## orthorhombic yttrium manganate
Boltzmann equation in r²SCAN+U results
κC/(κP + κC) at T = 300 K (r2SCAN+U phonon BTE): 8.66 %
mean fractional linewidth ⟨Γ/ω⟩ at T = 300 K from the r2SCAN+U phonon Boltzmann equation: 1.91 %